First-principles data

## SrIn₃ [P6₃/mmc], (101̄0) surface plane
r2SCAN meta-GGA results
workfunction: 3.06 eV